First-principles data

L12-ordered Pt3Ni; HISS (remark: doubtful); unit cell volume (4 atoms): 57.12 Å³
strontium peroxide (C2/c, #15); HSE06; cell volume (12 atoms): 181.8 Å³; volume per atom: 15.15 Å³
rock-salt chromium mononitride; PET-OMat-S (machine-learned potential) (remark: not the ground state); unit-cell volume (8 atoms): 70.34 Å³; volume per atom: 8.793 Å³
LaRhSb (Pnma, #62); r2SCAN; unit cell volume: 282.1 Å³; number of atoms in the cell: 12
niobium triselenide (P21/m, #11); r2SCAN+D3(BJ); conventional cell volume: 170.0 Å³; number of formula units Z: 2
NbPt6Ga (P4/mmm); PET-OMat-S (machine-learned potential); cell volume V (Z = 1): 125.7 Å³
NiV2S4 (C2/m, #12); HISS (remark: doubtful: a missing or small moment may come from starting with too little spin, or none); cell volume V: 212.3 Å³; number of formula units Z: 2; volume per atom: 15.16 Å³
potassium metaarsenate (P-1, #2); r2SCAN; conventional cell volume: 529.5 Å³; number of atoms in the cell: 30
rock-salt scandium mononitride; HSE06; cell volume V: 90.44 Å³; number of formula units Z: 4
MgAg5Hg2 (Pbam, #55); r2SCAN; unit cell volume: 294.2 Å³; number of atoms in the cell: 16; volume per atom: 18.39 Å³
calcite-type chromium(III) borate; r2SCAN; unit cell volume (hexagonal axes): 259.2 Å³; number of formula units Z: 6
Rb2ClF (P4/mmm, #123); PBEsol; cell volume V (Z = 1): 119.1 Å³
Sn3S3Se2Te (Cm, #8); rVV10; unit cell volume: 475.1 Å³; number of formula units Z: 2
Sb4S3Te3 (C2/m, #12); r2SCAN+D4; conventional cell volume: 590.0 Å³; number of formula units Z: 2; volume per atom: 29.50 Å³
CdAsP (I212121, #24); HSE06+D3; unit cell volume (12 atoms): 269.3 Å³; volume per atom: 22.44 Å³
LiBePO4 (Pna21); r2SCAN; cell volume (28 atoms): 271.3 Å³
ZrSnGe (P4/mmm, #123); r2SCAN; unit cell volume: 141.7 Å³; number of atoms in the cell: 6
LuIrAl (Pnma); PBE; unit-cell volume (12 atoms): 223.0 Å³
B1 strontia; r2SCAN; unit-cell volume: 138.1 Å³; number of formula units Z: 4
ThTeF2 (Pmmn, #59); r2SCAN; unit cell volume (8 atoms): 156.1 Å³
2H-silver gallium oxide; PET-MAD-S 1.6+D3(BJ) (machine-learned potential); cell volume V (Z = 2): 94.72 Å³
CaZnF4 (P4/mmm); revPBE; volume of the conventional unit cell (6 atoms): 75.95 Å³
CdZnTe2 (P3m1, #156); PBE+D3; unit-cell volume: 127.1 Å³; number of atoms in the cell: 4
WSSe (Cm); PET-MAD-S 1.6+D3(BJ) (machine-learned potential); unit-cell volume (12 atoms): 231.0 Å³; volume per atom: 19.25 Å³